DFT results

- rhombohedral NbW3S8 (#166): BEEF-vdW elastic constant C33 20.91 GPa, elastic constant C44 4.42 GPa, highest zone-centre vibration of the computed cell 387.8 cm⁻¹, Poisson's ratio (Hill average) 0.196
- VRe7 (P4/mmm): hybrid DFT (HSE06) elastic constant C33 537.1 GPa, elastic constant C44 210.4 GPa, Poisson's ratio (Hill average) 0.300, longitudinal speed of sound in a polycrystal 5.617 km/s, transverse speed of sound in a polycrystal 3.004 km/s, elastic Debye temperature 410.3 K
- cubic RbBH4 (#216): LAK elastic constant C33 42.3 GPa, elastic constant C44 5.9 GPa, elastic constant C66 5.9 GPa
- pyrite-type PtSb2 (#205): B3LYP elastic constant C33 212 GPa, elastic constant C44 48.7 GPa, elastic constant C66 48.7 GPa; vs expt.: C44 = 59 GPa (pyrite, single crystal, 298 K, ultrasonic pulse-echo)
- Mn2SiO4 (Pnma): MS2 elastic constant C33 244 GPa, elastic constant C44 46.5 GPa, elastic constant C66 37.9 GPa
- rhombohedral YAgO2 (#166): DFT-PBEsol elastic constant C33 268.9 GPa, elastic constant C44 10.01 GPa, Poisson's ratio (Hill average) 0.379
- hexagonal Ti4AlO2S (#187): hybrid DFT (HSE06) elastic constant C33 330.3 GPa, elastic constant C44 142.7 GPa, Poisson's ratio (Hill average) 0.231, longitudinal speed of sound in a polycrystal 8.421 km/s, transverse speed of sound in a polycrystal 4.980 km/s, elastic Debye temperature 712.8 K
- GdAlO3 perovskite (#62): HSEsol elastic constant C33 408 GPa, elastic constant C44 152 GPa, elastic constant C66 166 GPa